{"compound": "Bi2 Ni1 Ru1 Ti2", "space_group": "#122", "method": "hybrid DFT (HSE06)", "cell volume [Å³]": 456.2, "number of atoms in the cell": 24}
{"compound": "Ba2 Cu2 Mn1 O2 Se2", "space_group": "#139", "method": "SevenNet-l3i5 (machine-learned potential)", "cell volume (18 atoms) [Å³]": 344.4}